Compound, Symmetry, Case, expt., Method, Result
TaNb₆Mo₂, C2/m, -, -, r²SCAN, single-crystal elastic constant C44 27.9 GPa; single-crystal elastic constant C55 48.4 GPa; single-crystal elastic constant C66 26.3 GPa; single-crystal elastic constant C15 22.5 GPa; single-crystal elastic constant C25 11.0 GPa; single-crystal elastic constant C35 -22.5 GPa
Na₃AsS₃, P2₁3, "vacancy on the S sublattice, at the allowed chemical potentials that minimize its formation energy", -, r2SCAN with HSE06 band edges, defect formation energy at mid-gap 1.34 eV
hexagonal perovskite Ba₅Ta₄O₁₅, -, -, "band gap 3.9 eV (layered perovskite type, powder)", DD-RSH-CAM with spin-orbit coupling, computed band gap 5.5 eV
SrHgAsI, R-3m, -, -, vdW-DF3-opt1, computed band gap 0.0 eV
Fe₃CoAl₄, P4/mmm, -, -, r²SCAN, ratio of absorption cross-section to particle volume for a small sphere suspended in water at wavelengths of 400 to 700 nm 15 μm²/μm³; ratio of absorption cross-section to particle volume for a small sphere suspended in water at wavelengths of 700 to 1350 nm 3.7 μm²/μm³
BaGe7P12, R-3, -, -, PET-OMat-S (machine-learned potential), formation enthalpy -0.2 eV atom⁻¹
AcRhTeO₆, P312, -, -, r2SCAN shifted to the HSE06 gap, long-wavelength index of refraction 2.03; optical dielectric constant 4.10; n(589 nm) 2.07; optical anisotropy Δn in the long-wavelength limit 0.116; birefringence at 589 nm 0.136; Abbe number 28
HfZr₁₂In₃, P4/mmm, -, -, r²SCAN, B_0 98 GPa
LaInS₂, R3̄m, -, -, r2SCAN+rVV10, D_calc 4.62 g/cm³; formation energy with respect to competing phases 144 meV per atom; cohesive energy per atom 4.86 eV atom⁻¹
Na₃LiB₂F₁₀, C2/m, -, -, G0W0+BSE, ground-state direct-exciton binding energy 2.272 eV; E_opt (first bright exciton) 9.425 eV; refractive index at 589 nm including excitonic effects 1.304
LaIn2GaBr6, R3, -, -, r2SCAN+rVV10, average QTAIM atomic volume of La 22.2 Å³; average QTAIM atomic volume of In 34.4 Å³; average QTAIM atomic volume of Ga 25.4 Å³; average QTAIM atomic volume of Br 39.9 Å³
MgIn2Te4, R-3m, -, -, r2SCAN+rVV10, formation enthalpy -0.6 eV atom⁻¹
AgTi(SO₄)₂, C2/m, -, -, r2SCAN+U, EFG tensor eigenvalue V_zz for Ag -6.48 ×10²¹ V/m²; quadrupole asymmetry parameter for silver 0.60; EFG tensor eigenvalue V_zz for Ti -9.07 ×10²¹ V/m²; quadrupole asymmetry parameter for titanium 0.13; Ti NQCC (absolute value) 54.2 MHz; highest nuclear quadrupole resonance frequency of titanium 11.6 MHz
CaC2, I4/mmm, "(310) surface, ending in half a plane of CaC2 over CaC2", -, r²SCAN, outward shift δz of outer C atoms with respect to mid-slab 0.08 angstrom; outward shift δz of outer Ca atoms with respect to mid-slab -0.15 angstrom
VTaCN, P6̄m2, -, -, GGA-PBEsol, min. optical phonon freq. at Γ (imag. as negative) 211.9 1/cm; phonon-limited basal-plane resistivity at 300 K 30.39 μΩ·cm; c-axis ρ_e-ph at 300 K 12.02 μΩ·cm; λ_e-ph 0.690; average distance an electron travels between collisions at 300 K 4.693 nm
CaCoSi2O6, C2/c, -, -, "Meep, on r2SCAN+U with the gap of HSE06", polarization extinction ratio (PER) of the wire grid at 193 nm 1.8 dB; WGP transmission T (λ = 193 nm) 86 %